Simulation summary

r²SCAN gives tetragonal Ti3ZnIn2 (P4/mmm) a R(450 nm) of 48 %, a R(550 nm) of 49 %, a R(633 nm) of 50 % and a R(650 nm) of 50 %.
r²SCAN predicts that monoclinic Sr2Ru2As2N (C2/m) has a R(450 nm) of 41 %, a R(550 nm) of 46 %, a R(633 nm) of 44 % and a R(650 nm) of 45 %.
r²SCAN predicts that ScHfRhPt (F-43m) has a R(450 nm) of 26 %, a R(550 nm) of 38 %, a R(633 nm) of 68 % and a R(650 nm) of 70 %.
r²SCAN predicts that HfTiRh2 (Cmcm) has a R(450 nm) of 43 %, a R(550 nm) of 49 %, a R(633 nm) of 51 % and a R(650 nm) of 52 %.
r²SCAN predicts that orthorhombic Hf3Cu4Si4 (Immm) has a R(450 nm) of 52 %, a R(550 nm) of 50 %, a R(633 nm) of 47 % and a R(650 nm) of 47 %.
r²SCAN gives tetragonal CaIr2Al2 (P4/nmm) a R(450 nm) of 56 %, a R(550 nm) of 58 %, a R(633 nm) of 55 % and a R(650 nm) of 54 %.
r²SCAN gives tetragonal RuAgZn2 (P4/mmm) a R(450 nm) of 43 %, a R(550 nm) of 44 %, a R(633 nm) of 52 % and a R(650 nm) of 53 %.
r²SCAN predicts that Cu2PtSn (Pmmn) has a R(450 nm) of 51 %, a R(550 nm) of 51 %, a R(633 nm) of 57 % and a R(650 nm) of 58 %.
r²SCAN predicts that tetragonal Sc2TiCu (P4/mmm) has a R(450 nm) of 46 %, a R(550 nm) of 54 %, a R(633 nm) of 56 % and a R(650 nm) of 56 %.
r²SCAN gives orthorhombic LaPtIn2 (Cmcm) a R(450 nm) of 41 %, a R(550 nm) of 50 %, a R(633 nm) of 53 % and a R(650 nm) of 53 %.
r²SCAN gives monoclinic La2C2S (C2/c) a R(450 nm) of 10 %, a R(550 nm) of 39 %, a R(633 nm) of 51 % and a R(650 nm) of 53 %.
r²SCAN+rVV10 predicts that DySb (Fm-3m) has a R(450 nm) of 38 %, a R(550 nm) of 38 %, a R(633 nm) of 39 % and a R(650 nm) of 39 %.
r²SCAN gives EuAgTiO4 (Pbcm) a R(450 nm) of 19 %, a R(550 nm) of 17 %, a R(633 nm) of 17 % and a R(650 nm) of 17 %.
r²SCAN gives orthorhombic YAuZn3 (Cmcm) a R(450 nm) of 49 %, a R(550 nm) of 60 %, a R(633 nm) of 76 % and a R(650 nm) of 77 %.
r²SCAN gives triclinic CaAsP2 (P-1) a R(450 nm) of 39 %, a R(550 nm) of 37 %, a R(633 nm) of 37 % and a R(650 nm) of 37 %.
r²SCAN predicts that orthorhombic La3Rh2Cu2Si4 (Immm) has a R(450 nm) of 41 %, a R(550 nm) of 42 %, a R(633 nm) of 46 % and a R(650 nm) of 47 %.
r²SCAN predicts that tetragonal TbGa6 (P4/nbm) has a R(450 nm) of 66 %, a R(550 nm) of 63 %, a R(633 nm) of 65 % and a R(650 nm) of 66 %.
r²SCAN predicts that orthorhombic Ca5YIn6 (Immm) has a R(450 nm) of 63 %, a R(550 nm) of 59 %, a R(633 nm) of 61 % and a R(650 nm) of 60 %.
r²SCAN gives orthorhombic Nb5VMo6 (Immm) a R(450 nm) of 58 %, a R(550 nm) of 57 %, a R(633 nm) of 57 % and a R(650 nm) of 58 %.
r²SCAN predicts that orthorhombic Mg2PdBi2 (Ibam) has a R(450 nm) of 46 %, a R(550 nm) of 30 %, a R(633 nm) of 43 % and a R(650 nm) of 49 %.
r²SCAN predicts that tetragonal CuAgZn4 (P4/mmm) has a R(450 nm) of 67 %, a R(550 nm) of 65 %, a R(633 nm) of 63 % and a R(650 nm) of 63 %.
r²SCAN gives cubic Hf6Ni7Ga16 (Fm-3m) a R(450 nm) of 55 %, a R(550 nm) of 55 %, a R(633 nm) of 56 % and a R(650 nm) of 56 %.
r²SCAN+rVV10 predicts that monoclinic Sr3Ag2Bi4 (C2/m) has a R(450 nm) of 47 %, a R(550 nm) of 43 %, a R(633 nm) of 40 % and a R(650 nm) of 40 %.
r²SCAN predicts that WPd5Ag2 (I4/mmm) has a R(450 nm) of 62 %, a R(550 nm) of 65 %, a R(633 nm) of 65 % and a R(650 nm) of 66 %.